DFT results

Sr2PdIrO6 (space group #12) was studied in r²SCAN, where its volume equals 13.5 Å³ per atom.
Cu7Au4Ge (space group #2) was studied in r²SCAN, where its plasma frequency equals 5.55 eV, its rms Fermi velocity equals 7.43 ×10⁵ m/s, its resistivity times mean free path equals 12.5 ×10⁻¹⁶ Ω m², its lowest plasma frequency equals 5.03 eV, its highest plasma frequency equals 6.14 eV and its resistivity times mean free path along best axis equals 10.7 ×10⁻¹⁶ Ω m².
Within r2SCAN with HSE06 band edges, a hydrogen interstitial in Ag2BeSiSe4 (space group #82) is found to have a zero phonon line (electron capture at charge 0) of 1.65 eV, a relaxation energy (electron capture at charge 0) of 0.52 eV, a mean phonon energy (electron capture at charge 0) of 92 meV, a classical barrier to nonradiative capture (electron capture at charge 0) of 0.60 eV, an emission peak if radiative (electron capture at charge 0) of 1.12 eV and an emission width at 300 K (electron capture at charge 0) of 0.53 eV.
Within PET-OMat-S (machine-learned potential), La2Ir4GeSi3 (space group #115) is found to have a bulk modulus of 158 GPa.
Within r2SCAN+rVV10, Cs2LiCmCl6 (space group #225) is found to have a band centre from the valence band top (filled shells, Cl 3p) of -1.51 eV.
Within PBEsol+D3, SrCu2S2 (space group #139) is found to have an energy of formation of -1.05 eV per atom.
Within PBEsol, RbTlRuF6 (space group #216) is found to have an energy of formation of -2.06 eV per atom.
Within r2SCAN with HSE06 band edges, interstitial N in Li8N2Te (space group I41md) (in the growth that favours it most) is found to have a formation energy with Fermi level in mid gap of 2.03 eV.
Within r²SCAN, Ba4O3F2 (space group #12) is found to have an energy above hull of 60 meV/atom, a cohesive energy of 5.22 eV/atom and a density of 5.00 g/cm³.
Within PET-OMat-S (machine-learned potential), Sr2YScAg4Zn2 (space group C222) is found to have a lowest optical phonon at the zone centre (negative if imaginary) of 21.00 cm⁻¹.
Within r2SCAN+D3(BJ)-ATM, Ba2TaSnO6 (space group #225) is found to have an energy of formation of -2.82 eV per atom.
ZnCr5S8 (space group #119) (for T = 600 K) was studied in r²SCAN, where its frequency below which heat is carried in 100 nm grains (50%) equals 72 cm-1 and its frequency below which heat is carried in 100 nm grains (90%) equals 184 cm-1.
A neutral vacant niobium site (site 2 of 2) in HfNb2TiO8 (space group #6) (relative to the pure elements, supercell of 24 atoms) was studied in SOGGA (remark: doubtful: it includes the strain energy of another functional's geometry), where its defect formation energy equals 4.94 eV.
Mn5(HPO4)2(PO4)2·4H2O (space group C2/c) was studied in r2SCAN+U, where its Curie Weiss temperature equals -20 K.
monoclinic Ni3Sn4(001) grown on tetragonal PbTiO3(100) was studied in r2SCAN+rVV10 (remark: this method failed a lab check: work of separation), where its work of separation equals 1.21 J/m².
Within r2SCAN+U, MnGeO3 (space group C2/c) is found to have an electrons per atom (filled shells, Mn 3d) of 5.2, a band centre from the valence band top (filled shells, Mn 3d) of -2.48 eV, an electrons per atom (filled shells, Ge 4s) of 0.5, a band centre from the valence band top (filled shells, Ge 4s) of -8.95 eV, an electrons per atom (filled shells, Ge 4p) of 1.0 and a band centre from the valence band top (filled shells, Ge 4p) of -5.86 eV.
YMg6Cu6 (space group #71) was studied in r²SCAN, where its states at the Fermi level per eV per atom of its element (Y 4d) equals 1.47 and its states at the Fermi level per eV per atom of its element (Cu 3d) equals 0.087.
Ru2Co7Ni (space group #156) (under an applied pressure of 20 GPa) was studied in SevenNet-l3i5 (machine-learned potential), where its volume equals 10.8 Å³ per atom.
Within r²SCAN, ScZrP (space group P-62m) is found to have a reflectance (450 nm) of 40 %, a reflectance (550 nm) of 60 %, a reflectance (633 nm) of 60 % and a reflectance (650 nm) of 60 %.
Within GW (G0W0 from r2SCAN), LaCuOS (space group #129) is found to have a quasiparticle weight at valence top of 0.73.
SbPO2Cl6 (space group #14) was studied in r2SCAN+rVV10, where its electron mass (along b) equals 1.1 m_e, its electron mass (at 12° from c) equals 3.1 m_e and its electron mass (at 12° from the normal to the bc plane) equals 6.2 m_e.
Within r2SCAN shifted to the HSE06 gap, Y(SeO4)Cl (space group C2/m) is found to have an onset of direct absorption at 1 per μm of 5.06 eV, a computed onset above band gap of 0.44 eV, an onset of direct absorption at 10 per μm of 6.12 eV, a direct absorption at 589 nm of 0.00 per μm and an efficiency of an ideal solar cell 0.5 μm thick by direct absorption of 0.0 %.
SrNiAgSi (space group R3m) (on the lattice of SrNiCuSi) was studied in r2SCAN-L, where its density of states within about 0.2 eV of the Fermi level equals 0.462 states/eV per atom and its mean Fermi velocity equals 5.722 10⁵ m/s.
Within HSE06, a random solid solution of BiVxAs1−xO4 (x = 0.5) (space group #88) is found to have a computed band gap with spin-orbit coupling of 3.49 eV.